Simulation summary

formula & symmetry & case & method & remark & result \\
\hline
TiO2(101) (rutile structure) with a CuPd(110) overlayer & - & - & r2SCAN+rVV10 & this method failed a lab check: a work of adhesion's change between two substrates & interface separation energy 1.23 J/m^2; work of adhesion W_ad (at most 2γ_metal) 1.23 J/m^2; θ_c 112 deg \\
cubic Fr2NaAsBr6 & Fm-3m & - & HSE06 hybrid DFT & - & electron effective mass 0.40 m_e \\
monoclinic Mg4PtSn & C2/c & 119Sn Mössbauer spectrum & r2SCAN meta-GGA & - & Sn isomer shift δ (vs. CaSnO3 or SnO2) 2.13 mm/s; Mössbauer quadrupole splitting of tin -0.84 mm/s; electric field gradient V_zz at Sn 8.88 ×10²¹ V/m²; η_Q(Sn) 0.96 \\
tetragonal Zr3Rh(100) surface & I-42m & - & r2SCAN meta-GGA & - & surface energy 1.7 J/m^2 \\